First-principles data

Crystal, Symmetry, Theory, Result
YRh₂GaPb, "P4/nmm, no. 129", GGA-PBEsol, D_calc 9.697 g/cm³; mean nearest-neighbour (NN) spacing 2.678 Å; length of lattice vector a 4.157 Å; length of lattice vector c 11.33 Å; average distance from the Pb site to its 5 nearest neighbors 2.643 Å
K₂AgAsCl₆, "R-3, no. 148", r²SCAN+rVV10, mean atomic volume 25.9 Å³/atom